Crystal  Space group  Method  Bulk modulus B<sub>0</sub> [GPa]
C<sub>16</sub>H<sub>14</sub>Cl<sub>2</sub>CuN<sub>4</sub>S<sub>2</sub>  P2<sub>1</sub>/c, No. 14  r²SCAN+rVV10  15
Ga4HCl6  Pmn21  r²SCAN+rVV10  17
Ta<sub>2</sub>NbS<sub>6</sub>  C2/m, No. 12  r²SCAN+rVV10  46
Y<sub>2</sub>CuTe  Cmcm, No. 63  r²SCAN+rVV10  69
Zn<sub>20</sub>Ge<sub>2</sub>Si<sub>18</sub>AsN<sub>39</sub>  P1, No. 1  r²SCAN  204